Computed values

GeBiSbTe4 (R3m, rhombohedral); DFT (LDA); unit-cell volume (hexagonal axes) 637.5 Å³; number of atoms in the cell 21; volume per atom 30.36 Å³
Al3Ga2PSb4 (R3m, rhombohedral); DFT-PBEsol; unit cell volume (hexagonal axes) 813.6 Å³; number of formula units Z 3
VTi3B4 (Pm, monoclinic); DFT-PBE; volume of the conventional unit cell 81.90 Å³; number of atoms in the cell 8; volume per atom 10.24 Å³
Cd2V3HfC2 (P3m1, trigonal); DFT (r2SCAN); unit cell volume 114.6 Å³; number of atoms in the cell 8; volume per atom 14.32 Å³
β-NaN3; DFT (r2SCAN); volume of the unit cell (hexagonal axes, 12 atoms) 172.1 Å³
Al2ZnSiN4 (Pm, monoclinic); PET-OMat-S (machine-learned potential); unit-cell volume (8 atoms) 85.14 Å³
BiCdO2Br (P21/m, monoclinic); PBE+D3(BJ); volume of the conventional unit cell 202.2 Å³; number of formula units Z 2; volume per atom 20.22 Å³
Pb3HgS4 (P-43m); DFT (r2SCAN); volume of the unit cell (Z = 1) 266.2 Å³
In2Sc3YN6 (P3m1, trigonal); HSEsol; unit cell volume (Z = 1) 144.0 Å³
Lu2Ac3Al3O12 (Ia-3d); DFT (r2SCAN); unit cell volume (Z = 8) 2259 Å³
Ru2Si (I4/mmm, tetragonal); DFT (r2SCAN); cell volume V 77.04 Å³; number of formula units Z 2
Be8Cu3Co5 (Pm-3m, cubic); DFT-PBEsol; unit cell volume 139.5 Å³; number of formula units Z 1